At the r²SCAN+rVV10 level, FrAmTe<sub>4</sub> (P4/nbm) shows a Te–Te nearest-neighbor distance of 2.79 angstrom, a shortest Am–Te bond length of 3.27 angstrom and a shortest Fr–Te bond length of 3.98 angstrom. According to r²SCAN, Hf4Bi2SbAs (P-3m1) has an imaginary part of the dielectric constant due to interband transitions at 3 eV of 17 and an imaginary part of the dielectric constant due to interband transitions at 5 eV of 11. According to r²SCAN, NaLa6Hf10Se6S20 (C2/m) has a theoretical density of 6.09 g/cm³, a decomposition energy ΔE<sub>d</sub> (compound minus competing phases) of 0 meV per atom, a cohesion energy of 5.78 eV atom⁻¹ and a DOS at E<sub>F</sub> of 0.29 per eV per atom. According to r²SCAN shifted to the HSE06 gap, SrYF<sub>5</sub> (P4/mmm) has a static refractive index n(0) of 1.54, an optical dielectric constant of 2.37, a real part of the complex refractive index at 589 nm of 1.55, a Δn (long-wavelength limit) of 0.011, a birefringence at a wavelength of 589 nm of 0.011 and an Abbe number of 100. According to PBEsol, ordered Zn<sub>0.75</sub>Hg<sub>0.25</sub>S (Cmmm) has an atomic volume of 17.1 Å³ per atom. At the r²SCAN+U level, Ra2MnNpO6 (Fm-3m) shows an oxygen 2p occupation number per atom of 4.9 and a DOS-weighted average of E − E<sub>VBM</sub> over occupied O 2p states of -2.76 eV. According to r²SCAN, LaAcO<sub>2</sub>Se (I4mm) has a density-of-states mass of conduction electrons of 0.81 m0, a 300 K effective density of conduction-band states N<sub>C</sub> of 1.8e+19 cm^-3, an energy difference between the first and second conduction bands of 0.27 eV, an effective mass of holes of 0.86 m0, a valence-band density-of-states effective mass of 3.7 m0 and a N<sub>v</sub> at 300 K of 1.8e+20 cm^-3. At the r²SCAN+U level, CsFeIrO6 (P312) shows an atomic volume of 17.2 Å³ per atom. According to WC, MoIrCo (P21/m) has a D(E) averaged from about 0.2 eV below to about 0.2 eV above E<sub>F</sub> of 0.889 states/eV per atom. At the r²SCAN level, ordered Mg<sub>0.8</sub>Zn<sub>0.2</sub>O (Immm) (-2% biaxial strain in the (010) plane) shows an atomic volume of 9.1 Å³ per atom. At the r²SCAN level, Rb<sub>3</sub>NaCu<sub>2</sub>F<sub>9</sub> (P-3m1) shows an atomic volume of 14.1 Å³ per atom. According to CAM-B3LYP, MgO (+1% uniaxial strain along [001]) has a computed VBM–CBM gap of 9.89 eV. Experiment gives unstrained MgO (Fm-3m) a band gap of 7.7 eV (approximate). According to r²SCAN, Sr<sub>2</sub>CaPdPt<sub>8</sub> (R-3m) has an imaginary part of the dielectric constant due to interband transitions at 0.5 eV of 65, an imaginary part of the dielectric constant due to interband transitions at 0.75 eV of 39, an imaginary part of the dielectric constant due to interband transitions at 1 eV of 43, an imaginary part of the dielectric constant due to interband transitions at 1.25 eV of 31, an imaginary part of the dielectric constant due to interband transitions at 1.5 eV of 38 and an imaginary part of the dielectric constant due to interband transitions at 2 eV of 20. At the r²SCAN level, the 119Sn Mössbauer spectrum of Sr2MgAg3Sn4 (P-4m2) shows an average Mössbauer isomer shift (IS) referenced to CaSnO<sub>3</sub> or SnO<sub>2</sub> of 2.04 mm/s. According to r²SCAN+rVV10 with HSE06 band edges, substitutional iron on the indium site (Fe<sub>In</sub>) in InAlTe<sub>3</sub> (Cc) has an unpaired electron count at charge 0 of 5 and an unpaired electron count at charge -1 of 4. According to r²SCAN+rVV10, Tl3Sb2AsTe6 (C2/m) has a thallium 6s occupation number per atom of 1.9, a DOS-weighted average of E − E<sub>VBM</sub> over occupied Tl 6s states of -5.32 eV, a thallium 6p occupation number per atom of 1.2, a DOS-weighted average of E − E<sub>VBM</sub> over occupied Tl 6p states of -4.25 eV, an antimony 5s occupation number per atom of 1.9 and a DOS-weighted average of E − E<sub>VBM</sub> over occupied Sb 5s states of -8.88 eV. According to r²SCAN+rVV10, NbSe<sub>5</sub> (Cmcm) has an E<sub>form</sub> of -0.48 eV atom⁻¹. At the r²SCAN level, a BaAu<sub>2</sub>O<sub>4</sub>(1 0 1) slab (I4<sub>1</sub>/a) (a half layer of Au termination above Ba) shows a computed energy gap at the surface of 1.43 eV. According to r²SCAN+rVV10, AgIn<sub>5</sub>Se<sub>4</sub>S<sub>4</sub> (P-42m) has a theoretical density of 4.98 g/cm³, a decomposition energy ΔE<sub>d</sub> (compound minus competing phases) of 36 meV per atom and a cohesion energy of 3.45 eV atom⁻¹. At the r²SCAN level, Ho<sub>4</sub>IrIn (F-43m) shows an indium 5p occupation number per atom of 2.4 and a normalized first moment of the occupied In 5p projected density of states about E<sub>F</sub> of -2.19 eV. At the r²SCAN level, Mg<sub>2</sub>CdO<sub>3</sub> (Cc) shows a pressure dependence ∂ν<sub>i</sub>/∂P of the highest-frequency vibration of 8.1 cm-1/GPa, a mode Grüneisen parameter of the highest-frequency phonon of 1.70, a smallest Gruneisen parameter of phonon modes at 50 cm-1 and above of -1.3 and a modulus of volume elasticity of 118 GPa. At the r²SCAN level, Sc<sub>2</sub>Pt<sub>4</sub>GeSi (Amm2) shows an electric field gradient V<sub>zz</sub> at Ge of -3.95 ×10²¹ V/m², a η<sub>Q</sub>(Ge) of 0.94, an absolute value of the nuclear quadrupole coupling constant of germanium of 18.7 MHz, a max. NQR freq. (Ge) of 2.88 MHz, an electric field gradient V<sub>zz</sub> at Si of -1.59 ×10²¹ V/m² and a η<sub>Q</sub>(Si) of 0.27. At the HSE06 level, Eu<sub>3</sub>TcO<sub>6</sub> (R-3) shows a computed bandgap E<sub>g</sub> for a single spin orientation of 4.81 eV. According to r²SCAN, a random alloy of Ag0.25Hf0.75 (P63/mmc) has a ΔE<sub>mix</sub> of 81.4 meV per atom, a symmetric Margules parameter W of 0.434 eV per shared site, a theoretical density of 12.78 g/cm³ and a relative volume of mixing ΔV<sub>mix</sub>/V<sub>Vegard</sub> of -0.5 %.